[PBE] Cs4LiSiO4 (P-1), (010) surface: work function = 1.66 eV